Simulation summary

Compound	Space group	Method	Energy above the hull (EAH) [meV per atom]	D(E_F) [per eV per atom]	Bare Sommerfeld coefficient [mJ/(mol K²)]	ρ_calc [g/cm3]	net moment μ_net not counting the 4f electrons of Pm and Ho [μB per formula unit]
Ce₃Pm₂HoN₆	C2/m, No. 12	DFT-r2SCAN	13	0.51	14.4	8.28	0.00